At the rVV10 level, a sheet of Mg2VI6 (C2/m) (2 layers) shows a surface IP of 4.90 eV. At the vdW-DF-C09 level, monoclinic Y₆CAs₂S₃ (C2/m, #12) shows a N(E) within ~0.4 eV of E_F of 0.264 states/eV per atom. According to HSE06, cubic CdPaF₆ (Fm3̄m, #225) has a computed E_gap of 2.83 eV. According to HSE06, tetragonal MnGaRhO₆ (P4₂nm, #102) has a computed smallest direct gap of 1.09 eV. At the r2SCAN+rVV10 level, monoclinic KCuPaSe₄ (P2₁/m, #11) shows a N(E_F) with SOC of 0.13 per eV per atom. According to r2SCAN, hexagonal SrY₂Zn₆ (P6/mmm, #191) has a mean Bader charge on strontium atoms of 1.30 e, a mean Bader charge on yttrium atoms of 1.64 e and a mean Bader charge on zinc atoms of -0.76 e. According to r2SCAN, orthorhombic Ag₃CuF₈ (C222, #21) has a computed E_gap of 0.00 eV. At the r2SCAN level, Gd2VO4(AsO4) (I-4m2) shows a bulk modulus B of 134 GPa. At the r2SCAN+rVV10 level, Ba6Pt2AsI3 (C2/m) shows a total spin magnetization with SOC of 0.51 μB per formula unit. According to HSE06, trigonal Cs₂Sr(TeO₄)(TeO₃) (P3m1, #156) has a computed smallest direct gap of 4.38 eV. According to r2SCAN, LiMgN (Pnma) has a hull distance of 0.0 meV/atom, an E_coh of 3.47 eV per atom and a density of 2.43 g/cc. Experiment gives LiMgN (antifluorite type) a density of 2.41 g/cm³. At the PET-OMAD-S (machine-learned potential) level, tetragonal KSr₂NSe (P4/mmm, #123) shows a lowest zone-center optical phonon frequency (negative if imaginary) of -60.44 cm⁻¹.